DFT results

PET-MAD-S 1.6 (machine-learned potential) predicts that ordered CaAuAs₀.₅Sb₀.₅ (P3m1, no. 156) has a wavenumber of the lowest-lying optical phonon at the Brillouin zone centre (negative if imaginary) of 46.63 cm⁻¹.
HSE06 + spin-orbit coupling gives hole-type charge carriers in Rh₂TeO₆ (P4₂/mnm, no. 136) a max. power factor/τ (T = 300 K) of 16 ×10¹⁰ W/(m K² s), a max. power factor/τ (T = 600 K) of 22 ×10¹⁰ W/(m K² s) and a max. power factor/τ (T = 900 K) of 25 ×10¹⁰ W/(m K² s).